Computed values

Formula	Symmetry	Method	Bulk modulus [GPa]
ordered Ba0.5Ca0.5Y2O4	F-43m	MACE-MPA-0 (machine-learned potential)	107